Computed values

| crystal | space group | theory | unit cell volume (10 atoms) [Å³] |
|---|---|---|---|
| NdInOSe2 | P4/nmm | MACE-MPA-0 (machine-learned potential) | 229.0 |